DFT results

Formula	Space group	Functional	Result
LiTl(BF4)2	R-3	r2SCAN	energy above hull 0.0 meV/atom; cohesive energy 4.93 eV/atom; density 4.19 g/cm³; formation energy with spin-orbit coupling -2.987 eV/atom
LiSrLaF6	P3, No. 143	r2SCAN	energy above hull 45 meV/atom; cohesive energy 5.47 eV/atom; density 4.89 g/cm³
C6H18CoHgN4Sb2Se5	P-1, No. 2	r2SCAN+rVV10	energy above hull 71 meV/atom; cohesive energy 3.79 eV/atom; density 3.80 g/cm³; formation energy with spin-orbit coupling -0.212 eV/atom
RbCrP2Se5S2	C2, No. 5	r2SCAN+rVV10	energy above hull 1 meV/atom; cohesive energy 3.43 eV/atom; density 3.76 g/cm³
calcium hexafluoroarsenate (Ca(AsF6)2)	P-4m2, No. 115	r2SCAN+rVV10	energy above hull 42 meV/atom; cohesive energy 3.96 eV/atom; density 3.33 g/cm³
La2ZnPtO6	P21/c, No. 14	r2SCAN	energy above hull 0.0 meV/atom; cohesive energy 5.66 eV/atom; density 8.34 g/cm³; formation energy with spin-orbit coupling -2.468 eV/atom
Rb4K2Fe2O5	C2/m, No. 12	r2SCAN+U	energy above hull 0.0 meV/atom; density 3.65 g/cm³
C10H12S4	P-1, No. 2	r2SCAN+rVV10	energy above hull 149 meV/atom; cohesive energy 4.52 eV/atom; density 1.58 g/cm³
Ga2TiF8	C2/m, No. 12	r2SCAN+U	energy above hull 91 meV/atom; density 3.86 g/cm³
MgMnO(AsO4)	P212121, No. 19	r2SCAN+U	energy above hull 79 meV/atom; density 3.81 g/cm³
CsKAl2Cl8	R-3, No. 148	r2SCAN+rVV10	energy above hull 7 meV/atom; cohesive energy 3.75 eV/atom; density 2.37 g/cm³
BaBi2CoO2(PO4)2	P21/c, No. 14	r2SCAN+U	energy above hull 0.0 meV/atom; density 6.30 g/cm³; formation energy with spin-orbit coupling -2.239 eV/atom